Computed values

crystal	functional	remark	result
high-temperature BaGeO3(001) deposited on cubic CdSe(110)	r2SCAN+rVV10 with HSE06 band edges	-	valence band offset Ev(BaGeO3) − Ev(CdSe) -1.71 eV; conduction band offset Ec(BaGeO3) − Ec(CdSe) 2.41 eV
Fm-3m PbF2(111) on P63/mmc WS2(0001)	r2SCAN+rVV10 with HSE06 band edges	-	valence band offset Ev(PbF2) − Ev(WS2) -1.88 eV; conduction band offset Ec(PbF2) − Ec(WS2) 2.04 eV
tetragonal LaOBr(001) deposited on cubic GaAs(110)	r2SCAN+rVV10 with HSE06 band edges	-	valence band offset Ev(LaOBr) − Ev(GaAs) -2.52 eV; conduction band offset Ec(LaOBr) − Ec(GaAs) 1.20 eV
tetragonal BaS3(001) deposited on B1 MgO(100)	r2SCAN+rVV10 with HSE06 band edges	-	valence band offset Ev(BaS3) − Ev(MgO) -0.454 eV; conduction band offset Ec(BaS3) − Ec(MgO) -4.70 eV
P63/m Si3N4(10-10) on I4mm BaSrTi2O6(100) [perovskite (110)]	r2SCAN+rVV10 with HSE06 band edges	-	valence band offset Ev(Si3N4) − Ev(BaSrTi2O6) 1.29 eV; conduction band offset Ec(Si3N4) − Ec(BaSrTi2O6) 3.78 eV
orthorhombic LaYO3(100) deposited on orthorhombic RbO(001)	r2SCAN+rVV10 with HSE06 band edges	-	valence band offset Ev(LaYO3) − Ev(RbO) -3.38 eV; conduction band offset Ec(LaYO3) − Ec(RbO) -0.527 eV
skutterudite IrAs3(110) deposited on cubic BaF2(110)	r2SCAN+rVV10 with HSE06 band edges	-	valence band offset Ev(IrAs3) − Ev(BaF2) 5.95 eV; conduction band offset Ec(IrAs3) − Ec(BaF2) -2.16 eV
Fm-3m AgBr(110) on Fd-3m Ge(110), fit 2	r2SCAN+rVV10 with HSE06 band edges	-	valence band offset Ev(AgBr) − Ev(Ge) -1.60 eV; conduction band offset Ec(AgBr) − Ec(Ge) -0.328 eV
tetragonal NiF2(100) deposited on tetragonal ZnF2(100)	r2SCAN+rVV10 with HSE06 band edges	-	valence band offset Ev(NiF2) − Ev(ZnF2) 1.28 eV; conduction band offset Ec(NiF2) − Ec(ZnF2) 1.11 eV
R-3m Bi2Se3(0001) on Fddd RuGa2(001)	r2SCAN+rVV10 with HSE06 band edges	-	valence band offset Ev(Bi2Se3) − Ev(RuGa2) -1.21 eV
ilmenite-type CaSnO3(01-12) deposited on orthorhombic YCuS2(100)	r2SCAN+rVV10 with HSE06 band edges	-	valence band offset Ev(CaSnO3) − Ev(YCuS2) -3.00 eV; conduction band offset Ec(CaSnO3) − Ec(YCuS2) -0.852 eV
tetragonal AgInS2(110) deposited on chalcopyrite MgGeAs2(110)	HSE06	not checked against measurements	valence band offset Ev(AgInS2) − Ev(MgGeAs2) -0.66 eV; conduction band offset Ec(AgInS2) − Ec(MgGeAs2) -0.73 eV
cubic KCl(100) deposited on monoclinic InTaO4(010)	r2SCAN+rVV10 with HSE06 band edges	-	valence band offset Ev(KCl) − Ev(InTaO4) -0.633 eV; conduction band offset Ec(KCl) − Ec(InTaO4) 0.601 eV
tetragonal InGaP2(112) [zincblende (110)] deposited on tetragonal CuInSe2(110), lattice match 2	HSE06	not checked against measurements	valence band offset Ev(InGaP2) − Ev(CuInSe2) -0.23 eV; conduction band offset Ec(InGaP2) − Ec(CuInSe2) 0.83 eV
cubic Li2S(110) deposited on orthorhombic CsPbBr3(010)	r2SCAN+rVV10 with HSE06 band edges	-	valence band offset Ev(Li2S) − Ev(CsPbBr3) -0.712 eV; conduction band offset Ec(Li2S) − Ec(CsPbBr3) 1.95 eV
C2/m Ga2O3(100) on I4/mcm KN3(001)	r2SCAN+rVV10 with HSE06 band edges	-	valence band offset Ev(Ga2O3) − Ev(KN3) -0.31 eV; conduction band offset Ec(Ga2O3) − Ec(KN3) -1.66 eV